Calculated properties

r²SCAN gives Ti2Zn2C (R-3m, #166) a unit cell volume (hexagonal axes, 15 atoms) of 209.7 Å³.
r²SCAN predicts that Sc2WO5 (C2/m, #12) has a unit cell volume of 741.8 Å³ and a number of atoms in the cell of 64.
r²SCAN predicts that CsFe3Sb5 (P6/mmm, #191) has a unit cell volume (Z = 1) of 247.7 Å³.
r²SCAN predicts that NaAl4W3Re4O27 (Pmc2_1, #26) has a unit cell volume of 1009 Å³ and a number of atoms in the cell of 78.
GGA-PBE gives Ge3C (P-4m2, #115) a unit cell volume of 70.90 Å³ and a number of atoms in the cell of 4.
HSE06 predicts that rock-salt ZrS (Fm-3m) has a unit cell volume (Z = 4) of 139.6 Å³.
SevenNet-l3i5 (machine-learned potential) gives InCu7O4 (C2/m, #12) (remark: doubtful: it relaxed to a cell whose proportions differ from the given one's by over 8%) a unit cell volume of 328.7 Å³, a number of atoms in the cell of 24 and a volume per atom of 13.70 Å³.
LDA gives Y4SnPTe2 (P2/m, #10) a unit cell volume (Z = 1) of 208.8 Å³.
r²SCAN predicts that V3Cu (Pm-3m, #221) has a unit cell volume of 51.67 Å³ and a number of formula units Z of 1.
r2SCAN+U gives olivine lithium nickel phosphate a unit cell volume of 274.7 Å³ and a number of formula units Z of 4.
r²SCAN gives NdZnIn (P6_3/mmc, #194) a unit cell volume of 146.8 Å³ and a number of atoms in the cell of 6.
r2SCAN+rVV10 predicts that Mn5Fe2S8 (P-4, #81) has a unit cell volume (Z = 1) of 311.1 Å³ and a volume per atom of 20.74 Å³.